Simulation summary

At the r²SCAN+rVV10 level, C10H8Br4Cu2S8 in P2_1/c, no. 14 shows a Cu 3d partial density of states at the Fermi level per eV per Cu atom of 1.59, a C 2p partial density of states at the Fermi level per eV per C atom of 0.029, a H 1s partial density of states at the Fermi level per eV per H atom of 0.001, a S 3p partial density of states at the Fermi level per eV per S atom of 0.070 and a Br 4p partial density of states at the Fermi level per eV per Br atom of 0.48.
According to DFT (r2SCAN), ZrTiNi2 in R-3m has a Zr 4d partial density of states at the Fermi level per eV per Zr atom of 0.53, a Ti 3d partial density of states at the Fermi level per eV per Ti atom of 0.84 and a Ni 3d partial density of states at the Fermi level per eV per Ni atom of 0.25.